Calculated properties

1. CaSc₂Te₄ [C2/m, No. 12], temperature: 300, bands: hse06, carriers: holes, doping: 19: AMSET without the carriers' screening of phonons (r2SCAN's bands fitted to HSE06's, with spin-orbit coupling) Seebeck coefficient with 10¹⁹ holes per cm³ at 300 K by AMSET 148 μV/K, peak power factor with holes at 300 K by AMSET 3.0 μW/(cm K²), peak power factor with holes at 300 K by AMSET along the best axis 4.5 μW/(cm K²), ratio of the best axis's peak power factor with holes at 300 K by AMSET to the worst axis's at that doping 4.0, peak figure of merit with holes at 300 K for an assumed lattice 0.08